Within r²SCAN, orthorhombic magnesium germanium nitride [Pna21, no. 33] is found to have a temperature coefficient of the conduction band edge at 300 K (fixed lattice) of -0.21 meV/K, a zero-point renormalization of the conduction band minimum at fixed lattice parameters of -122 meV and a CBM renormalization at 300 K without thermal expansion of -154 meV.
CaMnCmTiO6 [Pc, no. 7] was studied in r2SCAN+U, where its Mn magnetic moment equals -3.28 μB, its site-projected magnetic moment of curium equals 6.38 μB and its Ti magnetic moment equals -0.04 μB.
Fe3N8 [R-3m] (spins up-up-down) was studied in HSE, where its theoretical bandgap equals 0.00 eV.
Within r2SCAN+U+rVV10, Tl2SnVBr6 (thallium tin vanadium bromide) [P21/c, no. 14] is found to have a V quadrupolar coupling constant CQ (absolute value) of 0.220 MHz and a V NQR frequency ν_NQR (highest line) of 0.044 MHz.